AgCu₅ in Pmmm by r2SCAN meta-GGA -> compression modulus 147 GPa
Bi₃Sr₅F in I4/mcm by r2SCAN+rVV10 -> compression modulus 34 GPa
Fe₂ErSi₂ in I4/mmm by r2SCAN meta-GGA -> compression modulus 133 GPa
CuMg30MnO32 in P4/mmm by r2SCAN+U -> compression modulus 167 GPa
AgGaGeO4 in I-4 by r2SCAN meta-GGA -> compression modulus 76 GPa
Fe₃TaTi₂ in P4/mmm by r2SCAN meta-GGA -> compression modulus 164 GPa
vacancy-ordered double perovskite Cs2TeCl6 in Fm-3m by r2SCAN+rVV10 -> compression modulus 16 GPa
Ga₂Fe₃Mn₄ in P-1 by r2SCAN meta-GGA -> compression modulus 104 GPa
Ru₄Hf₃Ge in Pmmm by r2SCAN meta-GGA -> compression modulus 216 GPa
Zn₃AgF₈ in Cm by r2SCAN meta-GGA -> compression modulus 45 GPa
IrCo₂MgC in P4/mmm by r2SCAN meta-GGA -> compression modulus 189 GPa
GaMnRh₂ in Fm-3m by r2SCAN meta-GGA -> compression modulus 200 GPa